Simulation summary

Formula & Space group & Method & Remark & Result \\
\hline
Zr6Mn7Ga8Sn8 & I4/mmm & PBE & another spin order may be lower & magnetic moment per formula unit 2.81 μB \\
tetragonal CuNiRu & P4mm & vdW-DF-cx & - & total spin moment per formula unit 0.21 μB \\
triclinic In$_7$GaGe$_7$O$_{28}$C & P1 & r2SCAN & - & magnetic moment 0.00 μB/formula unit \\
orthorhombic SnLa$_2$S$_5$ & Pbam & r2SCAN & - & total spin moment per formula unit 0.00 μB \\
Li47MoO24 & Pm & r2SCAN & the magnetic order is undecided & total spin moment 3.00 μB/formula unit \\
hexagonal CoGd$_2$Si$_3$ & P6/mmm & PBE+U & another spin order may be lower & magnetic moment 14.26 μB/formula unit \\
monoclinic AsSeS & C2/m & optB86b-vdW & - & magnetic moment 0.00 μB per formula unit \\
monoclinic CrAuF$_3$ & C2/m & r2SCAN+U & - & net moment 0.00 μB/formula unit \\
hexagonal HgCsBr & P6$_3$/mmc & r2SCAN & - & magnetic moment 0.00 μB/formula unit \\
orthorhombic AlFe$_3$Ti$_3$Sb$_3$ & Imm2 & r2SCAN & - & total spin moment per formula unit 0.00 μB \\
rhombohedral HfFe$_2$Se$_4$ & R$\bar{3}$m & r2SCAN+rVV10 & - & magnetic moment 0.00 μB per formula unit \\
trigonal K₆TiCr₂F₁₈ & P321, trigonal & r2SCAN & another spin order may be lower & total magnetic moment 4.00 μB per formula unit \\
tetragonal Bi$_2$TlNa & P4/mmm & r2SCAN & - & total magnetization per formula unit 0.00 μB \\
Nb3Mo2Ru & P-3m1 & r2SCAN & - & net magnetic moment 0.00 μB per formula unit \\
rhombohedral manganese disulfide & R$\bar{3}$m & r2SCAN & other calculations of this phase find no net moment & magnetic moment 3.0 μB per formula unit \\
trigonal NiMnNa$_{14}$O$_9$ & P3 & r2SCAN & another spin order may be lower & magnetic moment 7.0 μB/formula unit \\
trigonal Zn$_5$MgO$_6$ & P31m & HSE06 & - & total spin moment per formula unit 0.00 μB \\
YNi5Zn7 & Imm2 & r2SCAN & - & magnetic moment 0.00 μB/formula unit \\
Hf2Ti3GeO12 & Pc & r2SCAN & - & magnetic moment 0.00 μB per formula unit \\
tetragonal ZnMnSc$_2$ & P4/mmm & r2SCAN & - & magnetic moment 2.9 μB/formula unit \\
cubic ThCd$_4$Cu$_3$O$_{12}$ & Im$\bar{3}$ & r2SCAN & - & total magnetic moment 0.00 μB per formula unit \\
triclinic In$_2$K$_6$NHS$_5$ & P1 & r2SCAN+rVV10 & - & total magnetic moment 0.00 μB per formula unit \\
hexagonal CoRa$_3$N$_3$ & P6$_3$/m & r2SCAN & - & total spin moment 0.00 μB/formula unit \\
monoclinic Al$_2$FeTa & C2/m & r2SCAN & - & net moment 0.2 μB/formula unit \\